First-principles data

wurtzite-kesterite Cu2ZnSiS4 (-3% isotropic strain within the (001) plane) was studied in r2SCAN meta-GGA, where its electron effective mass equals 0.34 electron masses.
Within r2SCAN+rVV10, TiP2Se6 (space group Fdd2, #43) is found to have an electron effective mass of 3.00 electron masses.
K4HoAc3S8 (space group R-3m, #166) was studied in r2SCAN+rVV10, where its electron effective mass equals 0.62 electron masses.
ordered K0.5Na0.5TlCl4 (space group I-4, #82) was studied in r2SCAN+rVV10, where its electron effective mass equals 0.61 electron masses.
Within r2SCAN meta-GGA, Mg2ZnSe2Te (space group Cmc21, #36) is found to have an electron effective mass of 0.18 electron masses.
Within DFT (PBEsol), BaSCl (space group C2/m, #12) is found to have an electron effective mass of 0.83 electron masses.
ordered BeSiP0.5As1.5 (space group C2, #5) was studied in r2SCAN-L, where its electron effective mass equals 0.45 electron masses.
Within r2SCAN+rVV10, Ca4NBr5 (space group C2/m) is found to have an electron effective mass of 0.93 electron masses.
Within r2SCAN meta-GGA, BaPuF6 (space group Fm-3m, #225) is found to have an electron effective mass of 12.00 electron masses.
TlYBr4 (space group C2/m, #12) was studied in r2SCAN+rVV10, where its electron effective mass equals 0.95 electron masses.
K2SnAs2 (space group Ibam, #72) was studied in r2SCAN+rVV10, where its electron effective mass equals 1.10 electron masses.
NiNb2O6 (space group C2/m, #12) was studied in r2SCAN meta-GGA (remark: doubtful), where its electron effective mass equals 4.61 electron masses.
Sc2CF2 (space group P-3m1) was studied in r2SCAN+rVV10, where its electron effective mass equals 0.66 electron masses.
Cu4Zn2SiGeS8 (space group C2) (+2% uniaxial strain along [010]) was studied in BEEF-vdW, where its electron effective mass equals 0.22 electron masses.
InGaAlN3 (space group Cmc21, #36) was studied in AM05, where its electron effective mass equals 0.18 electron masses.
Within r2SCAN meta-GGA, Y3CrSe6 (space group Pnnm, #58) is found to have an electron effective mass of 0.45 electron masses.
La5GaSe8 (space group I-4) was studied in r2SCAN+rVV10, where its electron effective mass equals 0.82 electron masses.
Within r2SCAN+rVV10, CsRbSe3 (space group Cmc21) is found to have an electron effective mass of 0.55 electron masses.
CrPSe3S (space group C2/m, #12) was studied in r2SCAN+rVV10, where its electron effective mass equals 0.86 electron masses.
Within r2SCAN meta-GGA, Al2Se3 (space group Pna21, #33) (-0.8% strain applied along the [100] axis) (remark: doubtful) is found to have an electron effective mass of 0.43 electron masses.
Within r2SCAN meta-GGA, ZnAl2S4 (space group P-42m, #111) is found to have an electron effective mass of 0.50 electron masses.
Within r2SCAN meta-GGA, Na5SnP3 (space group P21/c, #14) is found to have an electron effective mass of 0.85 electron masses.
AmBrCl (space group Pnma, #62) was studied in r2SCAN+rVV10, where its electron effective mass equals 0.60 electron masses.
Experiment gives unstrained HgSe (F-43m) an electron mass of 0.03 m_e (density-of-states). HgSe (space group P3221, #154) (+2.4% strain applied along the [1-100] axis) was studied in HSE06 hybrid DFT (remark: doubtful: two programs disagree under PBEsol), where its electron effective mass equals 0.52 electron masses.